Computed values

When OZr3 in No. 167 is calculated with PBEsol, quasi-harmonic to first order, at constant pressure, the heat capacity at constant pressure at 300 K by PBEsol is 90.4 J/(mol K).